Computed values

Calculations on SrCa8Bi6 (R-3) with r2SCAN + spin-orbit coupling yield a r2SCAN band gap with spin-orbit coupling of 0.99 eV.

Calculations on Sc2WH6 (Fm-3m) with DFT-r2SCAN yield a heat of formation of -0.5 eV/atom.